{"formula": "BaCuInSi2", "sg": "I-4m2, #119", "xc": "PBEsol", "volume of the conventional unit cell (Z = 2) [Å³]": 209.4}
{"formula": "GaVO4 (gallium orthovanadate)", "sg": "I-4, #82", "xc": "r2SCAN", "volume of the conventional unit cell (12 atoms) [Å³]": 233.7}
{"formula": "BaSi2P2", "sg": "P42mc", "xc": "r2SCAN", "volume of the conventional unit cell [Å³]": 470.6, "number of atoms in the cell": 20}
{"formula": "VI2 (vanadium(II) iodide)", "sg": "Pnnm, #58", "xc": "r²SCAN+U+rVV10", "volume of the conventional unit cell (Z = 2) [Å³]": 189.6}
{"formula": "ordered Ga1.25Al0.75O3", "sg": "P1, #1", "xc": "HSE06", "volume of the conventional unit cell (20 atoms) [Å³]": 200.2}
{"formula": "Pt3Ag5", "sg": "R-3m, #166", "xc": "r2SCAN", "volume of the conventional unit cell (hexagonal axes, Z = 3) [Å³]": 391.0, "volume per atom [Å³]": 16.29}
{"formula": "B6P2AsSb3", "sg": "P3m1", "xc": "HISS+SOC", "volume of the conventional unit cell (Z = 1) [Å³]": 178.1}
{"formula": "MgO", "sg": "Fm-3m", "xc": "LDA", "volume of the conventional unit cell (Z = 4) [Å³]": 72.21}
{"formula": "ordered InAs0.8Sb0.2", "sg": "Imm2, #44", "xc": "PET-OMAD-S (machine-learned potential)", "volume of the conventional unit cell [Å³]": 588.8, "number of atoms in the cell": 20}
{"formula": "ordered CdS0.5Se0.5", "sg": "P1, #1", "xc": "LDA", "volume of the conventional unit cell (8 atoms) [Å³]": 207.5, "volume per atom [Å³]": 25.93}
{"formula": "Pt7MoN16", "sg": "R-3, #148", "xc": "r2SCAN", "volume of the conventional unit cell (hexagonal axes, 72 atoms) [Å³]": 684.7}
{"formula": "NaAuC2N2", "sg": "R-3", "xc": "PBEsol", "volume of the conventional unit cell (hexagonal axes) [Å³]": 923.5, "number of formula units Z": 9, "volume per atom [Å³]": 17.10}
{"formula": "KLiAgAs", "sg": "R3m, #160", "xc": "mBEEF", "volume of the conventional unit cell (hexagonal axes) [Å³]": 303.7, "number of atoms in the cell": 12}
{"formula": "V5Cr6MoGe4", "sg": "C2, #5", "xc": "r2SCAN", "volume of the conventional unit cell (Z = 2) [Å³]": 402.9}
{"formula": "RuNiAl2", "sg": "P4/mmm", "xc": "HSE12", "volume of the conventional unit cell [Å³]": 49.92, "number of formula units Z": 1}
{"formula": "Fe5Co2Pd2Pt", "sg": "Amm2, #38", "xc": "EAM (force field)", "remark": "doubtful: it relaxed to a cell whose proportions differ from the given one's by over 8%", "volume of the conventional unit cell [Å³]": 243.3, "number of atoms in the cell": 20}